[DFT-r2SCAN] GeB2O3F2 in P31m: total magnetic moment per formula unit = 0.00 μB
[DFT-r2SCAN] Al4Pt3Ba in P4/mmm: total magnetic moment per formula unit = 0.00 μB
[DFT-r2SCAN] Ni4Pt4Mn3 in Immm (remark: not the ground state): total magnetic moment per formula unit = 15.09 μB
[DFT-r2SCAN] Fe2CaO3 in Immm (remark: another spin order may be lower): total magnetic moment per formula unit = 8.00 μB
[DFT-r2SCAN] LaV3SiBi in Amm2 (remark: the magnetic order is undecided): total magnetic moment per formula unit = 0.79 μB
[DFT-PBE] AlMn2B2 MAB phase (remark: other calculations of this phase find no net moment): total magnetic moment per formula unit = 0.79 μB
[DFT-r2SCAN] MgY4N3 in P6_3/mmc (remark: the magnetic order is undecided): total magnetic moment per formula unit = 0.67 μB
[DFT-r2SCAN] HfZn4N4 in C2/c: total magnetic moment per formula unit = 0.00 μB
[r2SCAN+rVV10] Sn3Zn2Sr4N8 in P-3m1: total magnetic moment per formula unit = 0.00 μB
[DFT (LDA)] V3In3As8 in Pm: total magnetic moment per formula unit = 0.03 μB
[DFT-PBE] CoCsI3 in P6_3/mmc: total magnetic moment per formula unit = 0.00 μB
[LAK] Co2Sr2O5 in Ima2 (remark: in its own antiferromagnetic order): total magnetic moment per formula unit = 0.00 μB
[r2SCAN+U+rVV10] Mn5Na2Cl12 in P2/m (remark: the magnetic order is undecided): total magnetic moment per formula unit = 25.00 μB
[DFT-r2SCAN] Ti6KSb8 in P6/mmm: total magnetic moment per formula unit = 0.00 μB
[DFT-r2SCAN] BeNb2Zr3Ge3 in P6_3/mcm: total magnetic moment per formula unit = 0.00 μB
[DFT-r2SCAN] ReTl2I6 in Fm-3m: total magnetic moment per formula unit = 0.00 μB